First-principles data

USb₂O₆ (space group C2/m), (001) face, outermost layer O, subsurface Sb / r2SCAN+rVV10 / cleavage energy 36.8 meV/Å² / isotropic surface stress f (tensile positive) 0.0 N/m
ordered W₀.₅Mo₀.₅Se₂ (space group Cmm2), (010) face, outermost layer 2 Se, subsurface WMo / r2SCAN+rVV10 / cleavage energy 22.3 meV/Å² / isotropic surface stress f (tensile positive) 0.1 N/m
molybdite (molybdenum trioxide), (100) face, outermost layer O, subsurface Mo / r2SCAN+rVV10 / cleavage energy 26.4 meV/Å² / isotropic surface stress f (tensile positive) 0.5 N/m